According to r2SCAN, the Hg 4f core level of stannite HgCu₂GeS₄ in #121 (reference: mercury, in space group 166) has a binding energy from the valence band top of 100.16 eV, a binding energy shift of 0.26 eV, an initial state part of the shift of -0.24 eV and a screening part of the shift of 0.50 eV.